{"formula": "NiCo₁₄Fe", "sg": "Amm2", "xc": "r²SCAN", "formation energy [eV/atom]": 0.01}
{"formula": "ordered W₀.₅Mo₀.₅Fe", "sg": "R3m", "xc": "PBEsol", "formation energy [eV/atom]": -0.05}
{"formula": "cubic silicon diphosphide", "xc": "vdW-DF-cx", "formation energy [eV/atom]": -0.20}
{"formula": "UCu₂K₂Se₄", "sg": "C2/m", "xc": "r²SCAN+rVV10", "formation energy [eV/atom]": -1.17}